DFT results

Task: estimate the r2SCAN meta-GGA result for VMnRuGa (space group P4mm, no. 99).
Answer: E_above_hull 95 meV/atom, cohesive energy per atom 4.60 eV atom⁻¹, density of states at the Fermi level 0.63 per eV per atom, Sommerfeld parameter γ from the bare DOS at E_F 5.96 mJ/(mol K²) and ρ 8.44 g/cm^3

Task: estimate the r2SCAN meta-GGA result for YGa3 (space group P63/mmc, no. 194).
Answer: E_above_hull 8 meV/atom, cohesive energy per atom 3.74 eV atom⁻¹, density of states at the Fermi level 0.25 per eV per atom, Sommerfeld parameter γ from the bare DOS at E_F 2.32 mJ/(mol K²) and ρ 6.45 g/cm^3

Task: estimate the r2SCAN meta-GGA result for Cu5SnP (space group P4/mmm, no. 123).
Answer: E_above_hull 43 meV/atom, cohesive energy per atom 3.74 eV atom⁻¹, density of states at the Fermi level 0.25 per eV per atom, Sommerfeld parameter γ from the bare DOS at E_F 4.06 mJ/(mol K²), ρ 8.02 g/cm^3 and spin-orbit-corrected formation energy per atom -0.009 eV atom⁻¹

Q: What does r2SCAN meta-GGA give for Ti2FeIrSb2 (space group R3m)?
A: The E_above_hull is 34 meV/atom, the cohesive energy per atom is 5.00 eV atom⁻¹, the density of states at the Fermi level is 0.39 per eV per atom, the Sommerfeld parameter γ from the bare DOS at E_F is 5.58 mJ/(mol K²), the ρ is 8.76 g/cm^3 and the spin-orbit-corrected formation energy per atom is -0.616 eV atom⁻¹.